r2SCAN meta-GGA run on PrH3 (I4/mmm) (remark: 4f levels left out) finished: peak power factor with electrons at 600 K for 10 fs along the best axis = 87.3 μW/(cm K²), peak power factor with holes at 600 K for 10 fs along the best axis = 43.2 μW/(cm K²), conductivity mass with 10²⁰ electrons per cm³ at 600 K = 0.26 mₑ, conductivity mass with 10²⁰ holes per cm³ at 600 K = 0.58 mₑ, two-signed Seebeck coefficient at 600 K = -73 μV/K